DFT results

Task: estimate the r²SCAN result for monoclinic Hg3ZnTeSe3 (No. 8).
Answer: formation energy from the elements -0.36 eV per atom

Q: What does r²SCAN+D4 give for a (201)-oriented alpha-GeSe surface (No. 62)?
A: The surface formation energy is 0.31 J/m2.

Task: estimate the r²SCAN shifted to the HSE06 gap result for CaSn2O4 (Imma).
Answer: refractive index na at 589 nm 2.38, refractive index n along [010] at λ = 589 nm 2.26 and index of refraction for c-polarized light (589 nm) 2.25

Q: What does r²SCAN give for orthorhombic KH2PO4 (at T = 300 K)?
A: The a-axis lattice thermal conductivity of a single 100 nm grain is 1.8 W m⁻¹ K⁻¹ and the κL ∥ c (within one 100 nm grain) is 1.2 W m⁻¹ K⁻¹.

Task: estimate the r²SCAN+rVV10 result for In0.73Si0.14W0.13O1.765 glass (remark: a learned potential made the glass).
Answer: electronic dielectric constant 4.07 and static permittivity εs 15.0

Task: estimate the r²SCAN result for rhombohedral ZnMgLi2F6 (No. 146).
Answer: energy spacing of the two uppermost valence bands 0.00 eV

Task: estimate the r²SCAN+rVV10 result for monoclinic TbTl2LiCl6 (No. 14) (remark: 4f levels left out).
Answer: convex hull distance ΔE_hull 21 meV atom⁻¹, crystallographic density Dx 4.98 g/cm3 and formation energy per atom including spin-orbit coupling -1.987 eV per atom

Task: estimate the r²SCAN+rVV10 result for trigonal HgSbP (No. 156).
Answer: modulus of rigidity 16 GPa and elastic modulus (E) 43 GPa